{"formula": "AgHg3SbO6", "sg": "#167", "xc": "r²SCAN shifted to the HSE06 gap", "calculated absorption edge offset above Eg [eV]": 1.03, "direct absorption onset at α = 10 μm⁻¹ [eV]": 3.66, "absorption coefficient at 589 nm from direct transitions [per μm]": 0.00, "limiting efficiency of a 0.5-micrometre-thick solar cell based on the direct absorption spectrum [%]": 5.8}
{"formula": "Fe2Sn(PO4)3", "sg": "#167", "xc": "r²SCAN+U shifted to the HSE06 gap", "calculated absorption edge offset above Eg [eV]": 0.70, "direct absorption onset at α = 10 μm⁻¹ [eV]": 1.95, "absorption coefficient at 589 nm from direct transitions [per μm]": 18, "limiting efficiency of a 0.5-micrometre-thick solar cell based on the direct absorption spectrum [%]": 10.1}